Computed values

Cu<sub>4</sub>Zn<sub>4</sub>Ga (I4/mmm) by r2SCAN meta-GGA => bulk modulus 126 GPa
Zn<sub>3</sub>Al<sub>24</sub>O<sub>40</sub> (001) surface (Cm) by r2SCAN meta-GGA => surface energy 0.9 J/m2
CdSnSbAs (I212121), at 300 K by r2SCAN+rVV10 => cubic forces at classical thermal displacements percent of harmonic 20, four phonon percent of heat carrying phonons scattering 19, tunnelling percent of conductivity 2
chalcopyrite MgGeAs<sub>2</sub>, conduction electrons by r2SCAN+SOC => Seebeck coefficient at 300 K (doping 1e+18 per cm³) -218 μV/K, Seebeck coefficient at 300 K (doping 1e+19 per cm³) -88 μV/K, Seebeck coefficient at 300 K (doping 1e+20 per cm³) -110 μV/K, Seebeck coefficient at 300 K (doping 1e+21 per cm³) -61 μV/K